- In4SSe3Te2 (space group R3m, rhombohedral): rVV10 cell volume V (hexagonal axes, 30 atoms) 833.4 Å³
- Ti2V2C3 (space group C2/m, monoclinic): DFT (r2SCAN) cell volume V (14 atoms) 151.4 Å³
- LiBiSe2 (space group R-3m, rhombohedral): DFT (r2SCAN) cell volume V (hexagonal axes) 291.8 Å³, number of atoms in the cell 12
- TlHgF3 (space group Cmcm, orthorhombic): DFT (r2SCAN) cell volume V 353.4 Å³, number of atoms in the cell 20
- CuAgBiF8 (space group Cm, monoclinic): DFT (r2SCAN) cell volume V (22 atoms) 320.7 Å³
- GaIn3AlN5 (space group Imm2, orthorhombic): PET-OMAD-S (machine-learned potential) cell volume V (20 atoms) 270.7 Å³, volume per atom 13.53 Å³
- PtCu (space group C2, monoclinic): DFT (PBEsol) cell volume V 214.0 Å³, number of formula units Z 8
- Mg4HgTe5 (space group R-3m): MS-PBEl cell volume V (hexagonal axes) 810.1 Å³, number of formula units Z 3, volume per atom 27.00 Å³
- Ba5LaTh25P32 (space group P3m1, trigonal): DFT (r2SCAN) cell volume V (Z = 1) 1690 Å³
- Hf4VN4 (space group I4/m, tetragonal): DFT (r2SCAN) cell volume V 218.4 Å³, number of formula units Z 2
- T′-La2CuO4 (space group I4/mmm, tetragonal): MACE-MPA-0 (machine-learned potential) cell volume V 205.4 Å³, number of formula units Z 2
- CdMnAl4Se8 (space group P-4, tetragonal): DFT (r2SCAN) cell volume V (Z = 1) 358.5 Å³, volume per atom 25.61 Å³